DFT results

Compound & Symmetry & Case & Theory & Result \\
\hline
Rh2Ge & Pnma & - & G₀W₀@r2SCAN & excited-electron lifetime at 2 eV from one-shot GW 6.1 fs; electron inelastic mean free path λ at 2 eV in the G0W0 approximation 2.8 nm; electron inelastic mean free path λ at 5 eV in the G0W0 approximation 1.4 nm; G0W0 quasiparticle lifetime of holes 2 eV below the Fermi level 3.1 fs; inelastic mean free path (IMFP) of 2 eV holes from G₀W₀ 0.5 nm \\
SnBiSb2 & R-3m & - & G₀W₀@r2SCAN & excited-electron lifetime at 2 eV from one-shot GW 12.1 fs; electron inelastic mean free path λ at 2 eV in the G0W0 approximation 17.3 nm; electron inelastic mean free path λ at 5 eV in the G0W0 approximation 2.9 nm; G0W0 quasiparticle lifetime of holes 2 eV below the Fermi level 8.3 fs; inelastic mean free path (IMFP) of 2 eV holes from G₀W₀ 9.3 nm \\
Hf3ZrN4 & Pm-3m & - & G₀W₀@r2SCAN & excited-electron lifetime at 2 eV from one-shot GW 7.4 fs; electron inelastic mean free path λ at 2 eV in the G0W0 approximation 6.8 nm; electron inelastic mean free path λ at 5 eV in the G0W0 approximation 1.2 nm; G0W0 quasiparticle lifetime of holes 2 eV below the Fermi level 6.8 fs; inelastic mean free path (IMFP) of 2 eV holes from G₀W₀ 6.9 nm \\
Cu2AuGa8 & P4/mmm & start: r²SCAN & G₀W₀@r2SCAN & excited-electron lifetime at 2 eV from one-shot GW 12.4 fs; electron inelastic mean free path λ at 2 eV in the G0W0 approximation 12.3 nm; G0W0 quasiparticle lifetime of holes 2 eV below the Fermi level 10.2 fs; inelastic mean free path (IMFP) of 2 eV holes from G₀W₀ 8.6 nm; electron inelastic mean free path λ at 5 eV in the G0W0 approximation 3.5 nm \\
HfGaGe & Cmcm & - & G₀W₀@r2SCAN & excited-electron lifetime at 2 eV from one-shot GW 13.3 fs; electron inelastic mean free path λ at 2 eV in the G0W0 approximation 7.4 nm; electron inelastic mean free path λ at 5 eV in the G0W0 approximation 1.3 nm; G0W0 quasiparticle lifetime of holes 2 eV below the Fermi level 8.5 fs; inelastic mean free path (IMFP) of 2 eV holes from G₀W₀ 4.4 nm \\
Na2Ba6Pd & Fm-3m & start: r²SCAN & G₀W₀@r2SCAN & excited-electron lifetime at 2 eV from one-shot GW 2.2 fs; electron inelastic mean free path λ at 2 eV in the G0W0 approximation 0.5 nm; electron inelastic mean free path λ at 5 eV in the G0W0 approximation 0.2 nm \\
Ti3VC4 & Cmmm & - & G₀W₀@r2SCAN & excited-electron lifetime at 2 eV from one-shot GW 6.2 fs; electron inelastic mean free path λ at 2 eV in the G0W0 approximation 1.3 nm; electron inelastic mean free path λ at 5 eV in the G0W0 approximation 1.0 nm; G0W0 quasiparticle lifetime of holes 2 eV below the Fermi level 12.2 fs; inelastic mean free path (IMFP) of 2 eV holes from G₀W₀ 7.6 nm \\
VMo4Si3 & I4/mcm & - & G₀W₀@r2SCAN & excited-electron lifetime at 2 eV from one-shot GW 5.7 fs; electron inelastic mean free path λ at 2 eV in the G0W0 approximation 1.3 nm; electron inelastic mean free path λ at 5 eV in the G0W0 approximation 0.6 nm; G0W0 quasiparticle lifetime of holes 2 eV below the Fermi level 7.4 fs; inelastic mean free path (IMFP) of 2 eV holes from G₀W₀ 1.5 nm \\